Computed values

C10H11CrNO2 (space group P2_1/m) by r²SCAN+rVV10 -> elastic stiffness C44 5.0 GPa, elastic stiffness C55 6.4 GPa, elastic stiffness C66 3.5 GPa, elastic stiffness C15 0.4 GPa, elastic stiffness C25 0.5 GPa, elastic stiffness C35 0.5 GPa
Zr2Ta2SiGe (space group Imma) by OFR2 -> density of electronic states g(E) within roughly 0.4 eV on either side of the Fermi level 0.417 states/eV per atom
cubic BaCl2 (space group Fm-3m), (110) surface, ending in half a plane of BaCl2 over BaCl2 by r²SCAN+rVV10 -> perpendicular relaxation of the outermost barium atoms away from the slab's central plane -0.26 Å, perpendicular relaxation of the outermost chlorine atoms away from the slab's central plane -0.01 Å
Cd2HgMgSe4 (space group I-42m), Cd_Hg defect, at the chemical potential limit most favorable to the defect by r²SCAN+rVV10 with HSE06 band edges -> E_form at the VBM (q = +2) 0.81 eV, E_form at the VBM (q = 0) -0.08 eV
AtHLi2O (space group Pnma) by r²SCAN -> hole mass parallel to the c-axis 2.2 mₑ, effective mass of holes in the a direction 2.8 mₑ, m_h* along b 3.1 mₑ
CdCu2 Laves phase (space group P6_3/mmc) by r²SCAN -> electron-phonon coupling strength 0.29, proportion of the total e-ph coupling strength λ carried by the three lowest-lying branches 16 %, T_c 0.00 K, anisotropic T_c 0.00 K, phonon-enhanced Sommerfeld coefficient 3.1 mJ/(K² mol of formula units), electronic density of states N(E_F) for both spin directions 0.34 per eV per atom
Zr2Si3 (space group I-4m2), (118) surface by r²SCAN -> surface energy γ 1.62 J/m2
Bi4MgO8 (space group P-1), (001) in-plane biaxial strain of +1% by r²SCAN -> lowest optical phonon frequency at Γ (imaginary shown as negative) 47.34 cm^-1
CuY2Zn2 (space group Immm) by r²SCAN -> real permittivity ε′ at 633 nm -11, imaginary dielectric function ε_2(633 nm) 16
C4Nb2TaW (space group R3m), same cell size and shape as ZrNb2WC4 by GGA-PBEsol -> density of electronic states g(E) within roughly 0.2 eV on either side of the Fermi level 0.361 states/eV per atom, Voigt–Reuss–Hill shear modulus 198.1 GPa, modulus of elasticity (Hill average) 486.1 GPa, elastic tensor component C11 548.1 GPa, elastic tensor component C12 155.0 GPa, elastic tensor component C13 186.8 GPa
monoclinic hafnium dioxide, Li_i-Sc_Hf pair by r²SCAN (remark: some electrons of Sc_Hf–Li_i(-1) may be the host's own) -> ε(0/−1) − E_v 4.87 eV
Y2Co2Sn (space group Cmmm) by r²SCAN -> ρλ along the worst axis 55.8 ×10⁻¹⁶ Ω m²